DFT results

HSE06 hybrid DFT gives cubic TiNiAgAl (F-43m) a volume of the unit cell of 229.8 Å³ and a number of atoms in the cell of 16.

DFT (PBE) gives rock-salt ZrC (Fm-3m) a unit cell volume of 104.3 Å³ and a number of formula units Z of 4.

PET-OMAD-S (machine-learned potential) gives Hg2Zn5S7 (R3m) a unit cell volume (hexagonal axes, Z = 3) of 874.8 Å³.

optB88-vdW predicts that tetragonal WNb (P42/mmc) has a cell volume V of 137.8 Å³ and a number of atoms in the cell of 8.

HSE06 hybrid DFT predicts that cubic Mg6Tl2N (Fm-3m) has a unit cell volume (Z = 4) of 700.9 Å³ and a volume per atom of 19.47 Å³.

r2SCAN-L gives tetragonal W2RuCu (P4/mmm) a volume of the conventional unit cell (Z = 1) of 57.73 Å³ and a volume per atom of 14.43 Å³.

r2SCAN meta-GGA gives orthorhombic Nb8AsSe (Amm2) a unit cell volume (20 atoms) of 357.0 Å³.

rev-vdW-DF2 gives Be2B3C2N7 (P1) a unit cell volume (Z = 3) of 376.7 Å³.

PET-OMAD-S (machine-learned potential) predicts that In2Ga3As4Sb (R3m) has a cell volume V (hexagonal axes) of 782.8 Å³ and a number of atoms in the cell of 30.

rSCAN gives hexagonal Li2Ga (P-62m) a volume of the conventional unit cell of 145.3 Å³ and a number of formula units Z of 3.

r2SCAN+rVV10 gives tetragonal Rb3MnCl5 (I4/mcm) a unit-cell volume (Z = 4) of 1072 Å³.

MACE-MPA-0 (machine-learned potential) gives NiAgCo2 (P4/mmm) a volume of the unit cell of 50.73 Å³, a number of formula units Z of 1 and a volume per atom of 12.68 Å³.

optB88-vdW gives Ti3S3Se2Te (Cm) a unit cell volume of 396.6 Å³, a number of atoms in the cell of 18 and a volume per atom of 22.03 Å³.

DFT-LDA predicts that cubic Au3AsSe4 (P-43m) has a unit cell volume (Z = 1) of 168.6 Å³.

PET-OMAD-S (machine-learned potential) gives NaZnSeH (R-3m) a volume of the unit cell (hexagonal axes, 24 atoms) of 434.2 Å³ and a volume per atom of 18.09 Å³.

EAM (force field) gives cubic TaCo4Cu (F-43m) a unit cell volume (Z = 4) of 297.2 Å³.

DFT (PBEsol) predicts that hexagonal PdNi5 (P-62m) has a volume of the unit cell (Z = 1) of 67.17 Å³.

DFT (PBE) predicts that rhombohedral ordered Nb0.5Ta0.5C (R-3m) has a unit-cell volume (hexagonal axes, 24 atoms) of 270.7 Å³.

r2SCAN meta-GGA predicts that Fe7Pt (P4/mmm) has a unit cell volume of 98.33 Å³ and a number of atoms in the cell of 8.

r2SCAN meta-GGA gives delafossite AgInO2 (R-3m) a volume of the unit cell (hexagonal axes, Z = 3) of 177.8 Å³.

r2SCAN meta-GGA predicts that monoclinic Ge3Se4 (C2/m) has a cell volume V (Z = 2) of 322.1 Å³ and a volume per atom of 23.00 Å³.

DFT (PBEsol) gives orthorhombic Cr3Fe5 (Cmmm) (remark: doubtful) a unit-cell volume (Z = 2) of 167.7 Å³ and a volume per atom of 10.48 Å³.

r2SCAN meta-GGA gives orthorhombic TaVCo (Imma) a unit cell volume of 163.8 Å³ and a number of formula units Z of 4.

DFT (PBE) gives orthorhombic HfTiNbN3 (Imm2) a conventional cell volume (Z = 2) of 128.6 Å³.